Compound  Space group  Method  Result
silicon disulfide (SiS2)  P6322  BLYP  conventional cell volume (Z = 4) 369.8 Å³
Bi2 Sc1 Zr1  Pmma  r2SCAN+rVV10  conventional cell volume 217.0 Å³; number of formula units Z 2
In1 Nb1 O3  R3m  DFT (r2SCAN)  conventional cell volume (hexagonal axes, Z = 3) 205.8 Å³
Li3 Rb1 S2  C2/m  DFT-LDA  conventional cell volume (24 atoms) 459.5 Å³; volume per atom 19.15 Å³
La1 O8 P3  Cm  MACE-MPA-0 (machine-learned potential)  conventional cell volume 321.5 Å³; number of formula units Z 2
Pb2 Sr1 Te3  Immm  hybrid DFT (HSE06)  conventional cell volume 428.6 Å³; number of formula units Z 2
magnesium selenate (MgSeO4)  Cmcm  MACE-MPA-0 (machine-learned potential)  conventional cell volume (24 atoms) 307.7 Å³
Zr6Sn2O  Fm-3m  DFT (PBEsol)  conventional cell volume (Z = 4) 701.5 Å³
As1 B2 P1  I-42d  r2SCAN+rVV10  conventional cell volume 201.1 Å³; number of formula units Z 4; volume per atom 12.57 Å³
Au1 Cu1 O1  Cmme  DFT (PBEsol)  conventional cell volume 177.7 Å³; number of atoms in the cell 12; volume per atom 14.81 Å³
Ag1 F9 Hg2 Rb3  P-3m1  DFT (r2SCAN)  conventional cell volume 269.5 Å³; number of atoms in the cell 15
bismuth telluride (Bi2Te3)  R-3m  PBE+D3  conventional cell volume (hexagonal axes) 521.0 Å³; number of atoms in the cell 15